According to r2SCAN+rVV10, FeTaTe2 (Cm) has a unit-cell volume of 194.6 Å³ and a number of formula units Z of 2.
According to r2SCAN+SOC, WB2 (tungsten diboride) (R-3m) has a unit-cell volume (hexagonal axes) of 85.81 Å³ and a number of formula units Z of 3.